DFT results

AlAuAg4 (space group Cmmm) by r2SCAN → resistivity × MFP, worst axis 12.3 ×10⁻¹⁶ Ω m²
AuIr2Y6Te3 (space group C2/m) by r²SCAN+rVV10 → resistivity × MFP, worst axis 32.2 ×10⁻¹⁶ Ω m²
Au4CuMn (space group C2/m) by r2SCAN → resistivity × MFP, worst axis 15.1 ×10⁻¹⁶ Ω m²
PdRh2Hf (space group P4/mmm) by r2SCAN → resistivity × MFP, worst axis 9.17 ×10⁻¹⁶ Ω m²
YSc2HfS6 (space group R3) by r2SCAN → resistivity × MFP, worst axis 68.8 ×10⁻¹⁶ Ω m², spin polarisation of the current 75 %
Nb4Mn2In5 (space group P2/m) by r2SCAN → resistivity × MFP, worst axis 102 ×10⁻¹⁶ Ω m²
Cu4LaSr2O8 (space group Cmmm) by r2SCAN → resistivity × MFP, worst axis 499 ×10⁻¹⁶ Ω m²
Pt2HfMg (space group P4/mmm) by r2SCAN → resistivity × MFP, worst axis 10.1 ×10⁻¹⁶ Ω m²